Q: What does r²SCAN+U give for Co3O5F (P2/m)?
A: The elastic constant (C11) is 341 GPa, the elastic constant (C12) is 144 GPa, the elastic constant (C13) is 176 GPa, the elastic constant (C22) is 447 GPa, the elastic constant (C23) is 91.3 GPa and the elastic constant (C33) is 256 GPa.